[DFT (PBEsol)] GaN, [0001] axis strained uniaxially by -1%: strain averaged over the two transverse directions = 0.198 %
[DFT (PBE)] ZrNbC2 (R-3m), +0.75% uniaxial strain along [0001]: strain averaged over the two transverse directions = -0.175 %
[DFT (PBEsol)] tetragonal Cd2SSe (P-4m2), [001] axis strained uniaxially by +2%: strain averaged over the two transverse directions = -0.832 %
[DFT (PBEsol)] K2NiF4-type SnBa2O4, [001] axis strained uniaxially by +1.6%: strain averaged over the two transverse directions = -0.445 %
[DFT (PBEsol)] trigonal AlGaP2 (P3m1), [0001] axis strained uniaxially by +1%: strain averaged over the two transverse directions = -0.187 %